According to DFT (PBEsol), Ti3MoRu2 in P4/mmm, no. 123 has a unit cell volume (Z = 1) of 87.13 Å³. At the MS2 level, Rh shows a conventional cell volume (4 atoms) of 53.84 Å³. According to DFT (PBE), SrBeSi in P63/mmc, no. 194 has a unit-cell volume (6 atoms) of 129.2 Å³. At the r2SCAN meta-GGA level, PtCu4Ga in P-3m1, no. 164 shows a unit cell volume (6 atoms) of 76.05 Å³ and a volume per atom of 12.67 Å³. At the r²SCAN+rVV10 level, C10H13Cl2NO4 in P-1, no. 2 shows a unit cell volume (Z = 2) of 580.2 Å³ and a volume per atom of 9.670 Å³. At the r2SCAN meta-GGA level, Na6InSn2 in R-3m shows a volume of the unit cell (hexagonal axes, 27 atoms) of 800.3 Å³. According to PET-OMAD-S (machine-learned potential), vacancy-ordered double perovskite Rb2SnCl6 in Fm-3m, no. 225 has a unit cell volume of 1029 Å³ and a number of atoms in the cell of 36. At the DFT (PBEsol) level, Sc4Ga3N7 in C2/m, no. 12 shows a unit-cell volume (Z = 2) of 292.7 Å³. According to r2SCAN meta-GGA, CaNi3Zn2 in Cmmm, no. 65 has a unit-cell volume of 174.4 Å³ and a number of formula units Z of 2. At the DFT (PBE) level, ordered Sn0.5Si0.5O2 in Cmmm, no. 65 shows a unit cell volume of 123.0 Å³, a number of atoms in the cell of 12 and a volume per atom of 10.25 Å³. According to DFT (PBEsol), AlInGa2O6 in R3, no. 146 has a cell volume V (hexagonal axes, 30 atoms) of 301.6 Å³. At the DFT (PBEsol) level, CdMg4S2Se3 in R3m shows a conventional cell volume (hexagonal axes) of 752.4 Å³, a number of formula units Z of 3 and a volume per atom of 25.08 Å³. According to DFT (PBEsol), Heusler MgNi2Sb has a unit cell volume (Z = 4) of 226.2 Å³. At the DFT (PBEsol) level, Mg2AgGaSe4 in I-42m, no. 121 shows a volume of the unit cell (16 atoms) of 403.2 Å³. According to r²SCAN+rVV10, SrMnBi2 in I-4m2, no. 119 has a unit-cell volume (Z = 4) of 477.5 Å³ and a volume per atom of 29.84 Å³. According to r2SCAN meta-GGA, CaMgPt2P2 in Pmc21, no. 26 has a unit-cell volume of 219.5 Å³ and a number of formula units Z of 2.